DFT results

Q: What does r2SCAN give for ordered Hf₀.₅Zr₀.₅PdCuAl in P4̄m2?
A: The mean Bader basin volume (Hf) is 13.2 Å³, the mean Bader basin volume (Zr) is 13.4 Å³, the mean Bader basin volume (Pd) is 22.4 Å³, the mean Bader basin volume (Cu) is 16.2 Å³ and the mean Bader basin volume (Al) is 10.7 Å³.

Q: What does PBEsol give for ordered Cs₁.₅Rb₀.₅Te in P4̄m2 (-0.75% biaxial strain in the (001) plane) (remark: without LO-TO splitting)?
A: The highest zone-center phonon frequency is 81 cm-1.

Task: estimate the r2SCAN+rVV10 result for Pu₂YNa₃Se₆ in C2/m.
Answer: electrons per atom (filled shells, Y 4d) 1.7, electrons per atom (filled shells, Pu 6d) 2.1, electrons per atom (filled shells, Pu 5f) 5.3, band centre from the valence band top (filled shells, Pu 5f) -0.84 eV, electrons per atom (filled shells, Se 4p) 4.7 and band centre from the valence band top (filled shells, Se 4p) -2.69 eV

Q: What does HSE06 give for PtSeS in P3m1?
A: The calculated least direct gap is 1.23 eV.

Q: What does PET-MAD-S 1.6 (machine-learned potential) give for MgPb₄S₅ in R3̄m (on the lattice of Pb4CdS5)?
A: The lowest optical phonon at the zone centre (negative if imaginary) is 30.57 cm⁻¹.

Task: estimate the HSE06 result for Cs2LiYBr6 in Fm-3m.
Answer: volume 34.5 Å³/atom

Q: What does r2SCAN+rVV10 give for Sr4La2Sb3O2 in I4/mmm?
A: The shear modulus is 29.8 GPa, the Young's modulus is 75.1 GPa, the Poisson ratio is 0.26, the density is 5.33 g/cm³, the hydrostatic bulk modulus is 51.8 GPa and the universal anisotropy index is 0.38.

Task: estimate the r2SCAN result for a platinum-on-silicon substitution (Pt_Si) in a-Hf₂Si₂N₂O₅ (mean over sites, Fermi level at the valence band's top, against fcc Pt and Si) (remark: the same calculation in HSE06 failed its lab check in oxides; a learned potential made the glass).
Answer: formation energy (charge +1) 7.17 eV, formation energy (charge 0) 7.83 eV, formation energy (charge -1) 9.02 eV, formation energy (charge -2) 10.62 eV and formation energy (charge -3) 12.92 eV

Task: estimate the MACE-MPA-0 (machine-learned potential) result for AgLiC₂ in P6̄m2.
Answer: volume 17.9 Å³/atom

Q: What does r2SCAN give for Zn₃Ba₄F₁₄ in P6̄2m?
A: The largest shear thickness coupling k2 is 3.4 %, the largest clamped film e31f is 0.47 C/m² and the largest harvesting figure is 2.1 GPa.

Q: What does r2SCAN give for ordered Cs₀.₅Li₀.₅AmO₂ in Cmcm?
A: The plasma frequency is 0.34 eV, the rms Fermi velocity is 0.74 ×10⁵ m/s, the resistivity times mean free path is 345 ×10⁻¹⁶ Ω m², the lowest plasma frequency is 0.30 eV, the highest plasma frequency is 0.40 eV and the resistivity times mean free path along best axis is 312 ×10⁻¹⁶ Ω m².

Q: What does r2SCAN+D3 give for Cu₂SrO₂ in I4₁/amd?
A: The calculated least direct gap is 2.05 eV.
In experiments on Cu2SrO2 (I41/amd), the optical gap is 3.3 eV (tetragonal, direct, approximate).

Task: estimate the r2SCAN+rVV10 with HSE06 band edges result for a chlorine-on-selenium substitution (Cl_Se) in AsSe₂ in C2 (site 4c at 0.17 0.79 0.85).
Answer: unpaired electrons (charge +1) 0.00, unpaired electrons (charge 0) 1 and unpaired electrons (charge -1) 0.00

Task: estimate the r2SCAN+rVV10 result for a (101̄0)-oriented NaSiP surface in P6₃mc.
Answer: surface energy 0.84 J/m2

Q: What does r2SCAN+rVV10 give for C₁₄H₁₈N₃OP in Cmc2₁?
A: The mean Bader basin volume (C) is 10.8 Å³, the mean Bader basin volume (H) is 6.2 Å³, the mean Bader basin volume (P) is 3.2 Å³, the mean Bader basin volume (O) is 18.0 Å³ and the mean Bader basin volume (N) is 14.2 Å³.

Task: estimate the r2SCAN result for In₂Zn₃Ag₈ in P2/m.
Answer: mean Bader charge (Ag) -0.15 e, mean Bader charge (Zn) 0.24 e and mean Bader charge (In) 0.25 e

Task: estimate the r2SCAN+rVV10 result for Sc6Bi2Sb3Te in C2/m.
Answer: electrons per atom (filled shells, Sb 5s) 1.6, band centre from the Fermi level (filled shells, Sb 5s) -9.81 eV, electrons per atom (filled shells, Sb 5p) 4.0, band centre from the Fermi level (filled shells, Sb 5p) -2.94 eV, electrons per atom (filled shells, Te 5s) 1.7 and band centre from the Fermi level (filled shells, Te 5s) -12.56 eV

Task: estimate the r2SCAN+rVV10 result for a (100)-oriented Ta₂AgF₁₂ surface in P1̄ (F termination above 2 F).
Answer: tensile surface stress averaged over directions 0.1 N/m

Task: estimate the r2SCAN result for Ag₂Ca₄N in I4₁/amd.
Answer: shear modulus 20.2 GPa, Young's modulus 52.7 GPa, Poisson ratio 0.31, density 3.89 g/cm³, hydrostatic bulk modulus 44.8 GPa and universal anisotropy index 0.34

Task: estimate the r2SCAN result for InZnMg₂Sr in I4mm.
Answer: interband ε2 (3 eV) 9.4 and interband ε2 (5 eV) 2.9

Task: estimate the r2SCAN+U+rVV10 result for alpha-CrTl₄I₆.
Answer: field gradient Vzz (Tl) -3.97 ×10²¹ V/m², field gradient's asymmetry (Tl) 0.92, field gradient Vzz (Cr) 7.12 ×10²¹ V/m², field gradient's asymmetry (Cr) 0.00, quadrupole coupling size (Cr) 25.8 MHz and highest NQR line (Cr) 12.9 MHz

Task: estimate the rVV10 result for Sn₂BaI₆ in R3̄m.
Answer: lowest optical phonon at the zone centre (negative if imaginary) 16.62 cm⁻¹

Q: What does r2SCAN give for Ti4FeNi in F-43m?
A: The density is 5.63 g/cm³, the energy above competing phases is 8 meV/atom, the cohesive energy is 4.88 eV/atom and the states at Fermi level is 0.55 per eV per atom.

Task: estimate the r2SCAN result for Zn₅Cu₆ in Immm.
Answer: resistivity times mean free path along worst axis 10.6 ×10⁻¹⁶ Ω m²

Task: estimate the PBEsol result for RuHf₄ in I4/m (remark: without LO-TO splitting).
Answer: highest zone-center phonon frequency 164 cm-1

Task: estimate the r2SCAN result for TiHf₃CN₃ in Pmm2 (remark: doubtful: the k-mesh, or the interpolation on it, may be too coarse).
Answer: density of states within about 0.2 eV of the Fermi level 0.317 states/eV per atom

Q: What does r2SCAN give for Pt₉Pd₂Ir in P4/mmm?
A: The absorption of a small sphere in water (400 to 700 nm) is 10 μm²/μm³ and the absorption of a small sphere in water (700 to 1350 nm) is 1.8 μm²/μm³.

Task: estimate the HSE06 result for a phosphorus-on-tungsten substitution (P_W) in a-WO₃ (remark: this method missed its lab check; a learned potential made the glass).
Answer: standard deviation over sites of the vertical level above valence band (charge 0 to -1) 0.39 eV

Q: What does r2SCAN give for InSc₂Ge in P2₁/m?
A: The reflectance (450 nm) is 44 %, the reflectance (550 nm) is 47 %, the reflectance (633 nm) is 46 % and the reflectance (650 nm) is 45 %.

Q: What does r2SCAN give for NbSnBi in Fddd?
A: The field gradient Vzz (Bi) is -36.4 ×10²¹ V/m², the field gradient's asymmetry (Bi) is 0.37, the quadrupole coupling size (Bi) is 372 MHz and the highest NQR line (Bi) is 61.2 MHz.

Q: What does r2SCAN+U give for NiHgCuF₆ in P4₂nm?
A: The sizes of spin moments (with spin-orbit coupling, Cu) is 0.81 μB, the sizes of spin moments (with spin-orbit coupling, Ni) is 1.73 μB and the net spin moment (with spin-orbit coupling) is 1.00 μB per formula unit.

Q: What does r2SCAN with HSE06 band edges give for Li on Mg's site in Mg2CdO3 in P-3m1 (remark: further charges may be stable)?
A: The zero phonon line (electron capture at charge 0) is 2.63 eV, the relaxation energy (electron capture at charge 0) is 1.01 eV, the mean phonon energy (electron capture at charge 0) is 61 meV, the lower bound on the Huang Rhys factor (electron capture at charge 0) is 16.6, the classical barrier to nonradiative capture (electron capture at charge 0) is 0.65 eV and the emission peak if radiative (electron capture at charge 0) is 1.62 eV.